Simulation summary

formula	symmetry	case	theory	remark	result
Mg2ZrIr2	Cmmm	-	DFT-r2SCAN	-	volume-normalized absorption cross section of a small nanosphere in water (400–700 nm) 18 μm²/μm³; volume-normalized absorption cross section of a small nanosphere in water (700–1350 nm) 3.7 μm²/μm³
Ca3Ag2Al7	#166	-	DFT-r2SCAN	-	rigidity modulus 46.7 GPa; E-modulus 114 GPa; Poisson ratio 0.23; mass density 3.60 g/cm^3; bulk modulus (K) 69.3 GPa; universal anisotropy index A^U 0.04
Sr5Cr3O12F	P21	-	r2SCAN+U	-	∂E_g/∂p -1.6 meV/GPa; calculated volume deformation potential of the band gap a_V 0.13 eV; calculated slope of the minimum direct gap vs. ln(V/V_0) 0.10 eV; volume dependence of the magnetic moment, ∂ln m/∂ln V 0.15; bulk modulus (K) 77.1 GPa
LiPdPtGa	#119	-	DFT-r2SCAN	-	free-carrier plasma frequency 7.00 eV; rms Fermi velocity ⟨v_F²⟩^(1/2) 11.5 ×10⁵ m/s; bulk resistivity × electron mean free path 11.8 ×10⁻¹⁶ Ω m²; minimum unscreened plasma frequency 5.93 eV; maximum plasma frequency 8.75 eV; resistivity–mean free path product along the best axis 7.29 ×10⁻¹⁶ Ω m²
Ca3In2Sn3	#63	-	DFT-r2SCAN	-	real part of the dielectric function at 633 nm 1.2; ε″(633 nm) 28
Na3MnNp2Se6	#12	-	r2SCAN+rVV10	-	mean atoms-in-molecules (AIM) charge on Na 0.86 e; mean atoms-in-molecules (AIM) charge on Mn 1.21 e; mean atoms-in-molecules (AIM) charge on Np 1.84 e; mean atoms-in-molecules (AIM) charge on Se -1.24 e
La0.5Te0.5O1.75 glass	-	-	DFT-r2SCAN	a learned potential made the glass	ε(0) 17.558
AgCu2I4	I-4	-	DFT-r2SCAN	-	minimum optical phonon frequency ω_min at the Γ point (imaginary modes negative) 39.14 cm-1
CoSe2	#58	on the lattice of CoTe2	DFT-HSE06	-	maximum local spin moment 1.493 μ_B
Cu2Al2SeS3	#5	H_i, in the growth that favours it most	r2SCAN with HSE06 band edges	further charges may be stable	E_f(q = +1, E_F = E_VBM) 0.86 eV; E_f(q = 0, E_F = E_VBM) 2.09 eV; E_f(q = -1, E_F = E_VBM) 3.22 eV
Ir3Ge4	#62	-	DFT-r2SCAN	-	N(E_F) 0.12 per eV per atom
Mg2InC	#123	-	DFT-r2SCAN	-	mass density 3.62 g/cm^3; energy relative to competing phases 292 meV atom⁻¹; cohesive energy 3.16 eV per atom; density of states at the Fermi energy 0.27 per eV per atom